When TiCrPd6 in P4/mmm is calculated with r²SCAN, the shear modulus is 65.2 GPa, the Young's modulus is 174 GPa, the Poisson ratio is 0.33, the density is 10.3 g/cm³, the hydrostatic bulk modulus is 175 GPa and the universal anisotropy index is 1.7.
We ran r2SCAN+rVV10 on CuRb₅P₂ in R3̄m and found that its energy above hull is 0.0 meV/atom, its cohesive energy is 2.28 eV/atom and its density is 3.61 g/cm³.
When OsPbAg₂Cl₈ in P2/m is calculated with HSE06, the calculated band gap is 0.8 eV.
When Sc4Sb3P in Cmmm is calculated with r²SCAN, the shear modulus is 45.5 GPa, the Young's modulus is 114 GPa, the Poisson ratio is 0.25, the density is 5.04 g/cm³, the hydrostatic bulk modulus is 76.7 GPa and the universal anisotropy index is 0.70.
When orthorhombic FeLi₃F₆ is calculated with r2SCAN+U, the rms displacement at 298 K (F, a) is 0.114 Å, the rms displacement at 298 K (F, b) is 0.109 Å and the rms displacement at 298 K (F, c) is 0.102 Å.
When amorphous Hf2Y2O7 on InP is calculated with r2SCAN with hybrid band edges (remark: a learned potential made the glass; this method failed its lab check), the electron barrier is 2.709 eV and the hole barrier is 2.146 eV.
When SnHgNa₂Se₄ in I4̄ is calculated with rev-vdW-DF2, the hole mass (harmonic mean over directions) is 0.427 m_e.
We ran r²SCAN on YSc2Rh in Immm and found that its reflectance (450 nm) is 44 %, its reflectance (550 nm) is 50 %, its reflectance (633 nm) is 52 % and its reflectance (650 nm) is 52 %.
We ran r2SCAN+rVV10 on a V₂GaC(0001)/GdAlO₃(110) junction and found that its shortest distance across is 1.96 Å and its interface dipole is 1.48 eV.
We ran r²SCAN on RuCaBa₃O₆ in R3̄c and found that its mean spins with what they induce (Ru) is 2 μB.
We ran r2SCAN+rVV10 with HSE06 band edges on a fluorine-for-tellurium substitution in Ga₂CuAsTe₂ in I4̄m2 and found that its transition level above valence band (+1/-1) is 0.49 eV and its transition level below conduction band (+1/-1) is 0.45 eV.
When YLaIn₄ in F4̄3m is calculated with PET-OMAD-S (machine-learned potential), the lowest optical phonon at the zone centre (negative if imaginary) is 34.35 cm⁻¹.
When TiYN in Cmcm is calculated with r²SCAN, the density is 5.16 g/cm³, the energy above competing phases is 177 meV/atom and the cohesive energy is 5.74 eV/atom.
We ran r2SCAN+SOC on MnScP in P6̄2m and found that its orbital moments (spins along c, Sc) is -0.003 μB.
When Al₃Zn₄AgBa₂ in P4̄m2 is calculated with r²SCAN, the states at the Fermi level per eV per atom of its element (Ba 5d) is 0.65, the states at the Fermi level per eV per atom of its element (Ag 4d) is 0.042, the states at the Fermi level per eV per atom of its element (Zn 3d) is 0.010 and the states at the Fermi level per eV per atom of its element (Al 3p) is 0.60.
When La7Bi in Fm-3m is calculated with r²SCAN, the elastic constant (C11) is 51.3 GPa, the elastic constant (C12) is 22.3 GPa and the elastic constant (C44) is 24.2 GPa.